1. nickel tin fluoride (NiSnF<sub>6</sub>) (space group R-3), uniaxial strain ∥ [0001]: -3%, transverse dimensions constant: HSE06 (remark: without LO-TO splitting) highest zone-center phonon 640 cm-1
2. As1 Se1 V2(101) (space group P2<sub>1</sub>/m): PET-MAD adsorption energy of whole CO by a learned potential, which relaxed the structures -2.06 eV
3. Cd8Al (space group I4/mmm): LDA density of states within about 0.2 eV of the Fermi level 0.309 states/eV per atom
4. tantalum tin platinum selenide (TaSn<sub>2</sub>PtSe<sub>8</sub>) (space group Pm), two-dimensional crystal, 2-layer slab: r²SCAN+D3(BJ) cleavage energy 0.3 J/m2
5. Be1 Li2 Si1 Te4 (space group Ama2): PBEsol calculated band gap 0.0 eV
6. rubidium calcium bromide (RbCa<sub>2</sub>Br<sub>5</sub>) (space group Immm): r²SCAN+rVV10 energy above hull 32 meV/atom, cohesive energy 3.80 eV/atom, density 3.76 g/cm³
7. B6 H24 La1 Sc1 (space group Fm-3), species: H2, floor: H2 0.35: r2SCAN mean energy to give off all its H2 0.34 eV per molecule, mass that it can give off as H2 8.86 %
8. GeSiTe3 (space group P-31m): r²SCAN+rVV10 electrons per atom (filled shells, Te 5p) 4.1, band centre from the Fermi level (filled shells, Te 5p) -2.57 eV
9. strontium zinc sulfide (SrZnS<sub>2</sub>) (space group Pnma): HSE06 calculated least direct gap 3.73 eV, calculated band gap with spin-orbit coupling 3.72 eV
10. Pd3Zn (space group I4/mmm): r2SCAN mean Bader basin volume (Pd) 15.6 Å³, mean Bader basin volume (Zn) 11.2 Å³
11. nickel gallium selenide (NiGa<sub>2</sub>Se<sub>4</sub>) (space group P-3m1): r²SCAN+rVV10 electron mass (in the ab plane) 0.15 m_e, electron mass (along c) 0.25 m_e
12. Bi2 Ca1 F4 S2 (space group I4/mmm): r²SCAN shifted to the HSE06 gap refractive index at 589 nm (across c) 3.34, refractive index at 589 nm (along c) 2.53
13. Sr2PdIn8 (space group P4/mmm): r2SCAN mean Bader charge (Sr) 1.24 e, mean Bader charge (Pd) -0.89 e, mean Bader charge (In) -0.20 e
14. zirconium tungsten boride (Zr<sub>7</sub>WB<sub>16</sub>) (space group P6/mmm): r2SCAN shear modulus 226 GPa, Young's modulus 522 GPa
15. Ca8Ir2Cu (space group Cm): r2SCAN nearest neighbours (Ca–Ir) 2.86 Å, nearest neighbours (Ca–Cu) 3.13 Å
16. barium rhodium silicide (BaRh<sub>2</sub>Si<sub>9</sub>) (space group C2/c), Sb<sub>Si</sub> center, atomic position 4e: 0, 0.75, 0.25: HSE06 (remark: further charges may be stable) transition level above valence band (+1/0) 0.34 eV, transition level below conduction band (+1/0) 0.00 eV
17. yttrium bismuth oxide (YBiO<sub>4</sub>) (space group C2/c): r2SCAN isochoric specific heat at 298 K 0.328 J/(g K)
18. SrCoF5 (space group C2/c): r²SCAN+U bulk over shear modulus 2.72, longitudinal sound speed 5.11 km/s, transverse sound speed 2.54 km/s, mean sound speed 2.85 km/s, Debye temperature 338 K, minimum lattice thermal conductivity 0.90 W/(m K)
19. Ca1 Ge2 O7 U1 (space group C2): HSE06 calculated least direct gap 3.30 eV
20. C8 N32 Si15 V1 (space group P1): r2SCAN bulk modulus 86 GPa
21. Se4 Te2 V1 W2 (space group P3m1): r²SCAN+rVV10 magnetic moment 0.1 μB/atom
22. Mg2 O5 Te1 (space group C2/c), at T = 300 K: r2SCAN lattice thermal conductivity within one 100 nm grain (a) 5.0 W/(m K), lattice thermal conductivity within one 100 nm grain (b) 5.8 W/(m K), lattice thermal conductivity within one 100 nm grain (c) 9.4 W/(m K)
23. cadmium mercury sulfide (Cd<sub>3</sub>Hg<sub>2</sub>S<sub>5</sub>) (space group R3m), uniaxial strain ∥ [0001]: -3%, transverse dimensions constant: MS0 energy relative to the unstrained cell 7.392 meV/atom, uniaxial stress, positive in tension -2.770 GPa
24. calcium vanadium oxide (Ca<sub>5</sub>V<sub>3</sub>O<sub>13</sub>) (space group P6<sub>3</sub>/m): r2SCAN distance to the next valence band of its spin 0.00 eV
25. N1 O1 Zr6 (space group R32), one nitrogen and one oxygen atom with their lattice sites swapped, charge: 0: r2SCAN energy to exchange two nearby atoms -0.04 eV
26. TaN(10-11) [P-62m]/Ruddlesden-Popper Ca<sub>3</sub>Ti<sub>2</sub>O<sub>7</sub>(100) stack: r²SCAN+rVV10 shortest distance across 1.90 Å, interface dipole 2.48 eV
27. Sc4Mg3Co (space group P4/mmm): r2SCAN mean Bader charge (Sc) 0.99 e, mean Bader charge (Mg) -0.48 e, mean Bader charge (Co) -2.54 e
28. BaNiO3-type barium titanium selenide: r²SCAN+rVV10 bulk modulus 46 GPa
29. C1 Hf4 N15 Nb4 Zr8 (space group Cm): optB88-vdW density of states within about 0.4 eV of the Fermi level 0.367 states/eV per atom
30. Zr5Fe2Pd (space group I4/mcm), Ni substituting for Fe, 1 in 8: r2SCAN density of states within about 0.4 eV of the Fermi level 0.879 states/eV per atom
31. Ca-Y-Pt-Ga compound CaYPt<sub>2</sub>Ga<sub>2</sub> (space group P-3m1): r2SCAN formation energy -1.1 eV/atom
32. Sr2LaGaO5 (space group Fmmm): r2SCAN energy above hull 4 meV/atom, cohesive energy 5.71 eV/atom, density 5.84 g/cm³